PET-OMat-S (machine-learned potential) run on hexagonal TiZnAl in P6₃/mmc, no. 194 finished: unit-cell volume = 93.81 Å³, number of atoms in the cell = 6
GGA-PBEsol run on Ta2Pb2CGe3 in Pmm2 finished: unit-cell volume (Z = 1) = 192.7 Å³